First-principles data

crystal  space group  functional  theoretical least direct gap [eV]  theoretical band gap with spin-orbit coupling [eV]
RbVSbI6  P312  HSE06  2.84  2.50